DFT results

LaSeBrO4 (space group C2/m, #12) | a learned potential, harmonic, at constant volume, on a structure that the potential relaxed and DFT didn't | constant-volume heat capacity CV at 298 K (MLIP, harmonic approximation) 135.1 J/(mol K)
CaAlF5 (space group Pnma, #62) | a learned potential, harmonic, at constant volume, on a structure that the potential relaxed and DFT didn't | constant-volume heat capacity CV at 298 K (MLIP, harmonic approximation) 137.9 J/(mol K)
Cs3InGa2S6 (space group C2/c, #15) | a learned potential, harmonic, at constant volume, on a structure that the potential relaxed and DFT didn't | constant-volume heat capacity CV at 298 K (MLIP, harmonic approximation) 277 J/(mol K)
KYTe2 (space group R-3m, #166), element: Te | a learned potential, harmonic, at constant volume, on a structure that the potential relaxed and DFT didn't | constant-volume heat capacity CV at 298 K (MLIP, harmonic approximation) 97.2 J/(mol K)
HgTe2O5 (space group P21, #4) | a learned potential, harmonic, at constant volume, on a structure that the potential relaxed and DFT didn't | constant-volume heat capacity CV at 298 K (MLIP, harmonic approximation) 159.2 J/(mol K)
LiPdH (space group P-6m2), element: Pd | a learned potential, harmonic, at constant volume, on a structure that the potential relaxed and DFT didn't | constant-volume heat capacity CV at 298 K (MLIP, harmonic approximation) 50.7 J/(mol K)
Zr5Pb3Se (space group P63/mcm, #193) | a learned potential, harmonic, at constant volume, on a structure that the potential relaxed and DFT didn't | constant-volume heat capacity CV at 298 K (MLIP, harmonic approximation) 215.1 J/(mol K)
Na2BeSi3 (space group Pmma, #51) | a learned potential, harmonic, at constant volume, on a structure that the potential relaxed and DFT didn't | constant-volume heat capacity CV at 298 K (MLIP, harmonic approximation) 127.8 J/(mol K)
LiTa3Au2H4 (space group P4/mmm), element: H | a learned potential, harmonic, at constant volume, on a structure that the potential relaxed and DFT didn't | constant-volume heat capacity CV at 298 K (MLIP, harmonic approximation) 148 J/(mol K)
CaTi2N3 (space group P-3m1, #164) | PET-MAD, harmonic, at constant volume, on a structure that the potential relaxed and DFT didn't | constant-volume heat capacity CV at 298 K (MLIP, harmonic approximation) 113.4 J/(mol K)
ordered Na0.625Li0.375NbO3 (space group R3, #146) | a learned potential, harmonic, at constant volume, on a structure that the potential relaxed and DFT didn't | constant-volume heat capacity CV at 298 K (MLIP, harmonic approximation) 96.0 J/(mol K)
K2Sn2O3 (space group R32) | a learned potential, harmonic, at constant volume, on a structure that the potential relaxed and DFT didn't | constant-volume heat capacity CV at 298 K (MLIP, harmonic approximation) 153.3 J/(mol K)